Simulation summary

[r2SCAN+U] Zn2GaV3O8 (space group R-3): principal EFG component Vzz at the Zn site = 1.33 ×10²¹ V/m², Zn quadrupolar asymmetry parameter ηQ = 0.00, Zn NQCC (absolute value) = 3.92 MHz, maximum zinc nuclear quadrupole resonance (NQR) frequency = 1.18 MHz, principal EFG component Vzz at the Ga site = -1.41 ×10²¹ V/m², Ga quadrupolar asymmetry parameter ηQ = 0.00